First-principles data

DFT-HSE06 run on LaFe₂Ge₂ (space group I4/mmm, tetragonal), ε_[100] = +1.6%, uniaxial finished: cell volume per atom = 17.1 Å³ per atom
DFT-r2SCAN run on Ca₂Ag₄ZnAl₃ (space group P4̄m2, tetragonal) finished: ΔH_f = -0.22 eV per atom
AMSET without the carriers' screening of phonons (r2SCAN's bands fitted to HSE06's, with spin-orbit coupling) run on BeSnP2 (space group I-42d) finished: POP share of the total electron scattering rate at 900 K (pure crystal) = 86 %, AMSET peak σS² along the most favourable axis divided by σS² along the least favourable axis at equal n-type doping and 900 K = 1.1, peak n-type thermoelectric power factor S²σ at 900 K along the most favorable axis, from AMSET = 69.2 μW/(cm K²), σ (AMSET, n_e = 10¹⁹ cm⁻³, T = 900 K) = 74 S/cm, electron mobility at n = 10¹⁹ cm⁻³ and 900 K (AMSET) = 46 cm² V⁻¹ s⁻¹
r2SCAN+U run on SrCaCoF₇ (space group Pnma, orthorhombic) finished: cell volume per atom = 14.2 Å³ per atom
DFT-r2SCAN run on FeAs2 (space group Pnnm), at 600 K finished: phonon thermal conductivity (κ_ph) = 17 W/mK, lattice thermal conductivity without isotope scattering = 17 W/mK, phonon thermal conductivity for a grain size of 100 nm = 13 W/mK, thermal diffusivity of the lattice = 6.5 mm²/s, C_V = 2.69 MJ/(m³ K), heat-capacity-weighted anharmonic linewidth-to-frequency ratio in percent = 0.69
DFT-r2SCAN run on CaLa₂Ag₃ (space group P4/mmm, tetragonal) finished: stiffness coefficient c11 = 61.4 GPa, stiffness coefficient c12 = 37.1 GPa, stiffness coefficient c13 = 39.2 GPa, stiffness coefficient c33 = 69.9 GPa, stiffness coefficient c44 = 21.8 GPa, stiffness coefficient c66 = 24.4 GPa
DFT-HSE06 run on rock-salt CaS, O_{S} (remark: further charges may be stable) finished: transition level (2+/0) above E_v = 0.06 eV, transition level (2+/0) below E_c = 3.35 eV
r2SCAN+rVV10 run on VMnIrNi (space group Pmmm, orthorhombic), ε_[100] = +2%, uniaxial (remark: doubtful) finished: DOS within ~0.2 eV of E_F = 0.772 states/eV per atom, Fermi-surface average of v_F = 3.235 10⁵ m/s, near-E_F spin polarization = -37.03 %, maximum spin magnetic moment on a single atom = 3.387 Bohr magnetons, E_strain = 2.630 meV per atom, uniaxial stress (tension positive) = 3.326 GPa
r2SCAN+rVV10 run on K₄NiP₂S₈ (space group P1̄, triclinic) finished: E_above_hull = 5 meV per atom, cohesive energy (E_coh) = 3.67 eV per atom, calculated density = 2.36 g/cm³
r2SCAN with HSE06 band edges run on Mg₃MoN₄ (space group Pmn2₁, orthorhombic), v_{N}, 4b position, fractional coordinates 0.23, 0.68, 0.6, equilibrated with the material's decomposition products (remark: further charges may be stable) finished: E_form (E_F at midgap) = 2.08 eV
DFT-r2SCAN run on Co₂₁Sn₂B₆ (space group Fm3̄m, cubic) finished: cell volume per atom = 10.0 Å³ per atom
r2SCAN+rVV10 run on non-crystalline silicon-nitrogen-oxygen (81 at.% Si, 12 at.% N and 7 at.% O, 2.475 g/cc) (remark: a learned potential made the glass) finished: harmonic specific heat at 100 K = 0.273 J/g·K, harmonic specific heat at 150 K = 0.436 J/g·K, harmonic specific heat at 200 K = 0.562 J/g·K, harmonic specific heat at 250 K = 0.655 J/g·K, harmonic specific heat at 300 K = 0.722 J/g·K, harmonic specific heat at 400 K = 0.810 J/g·K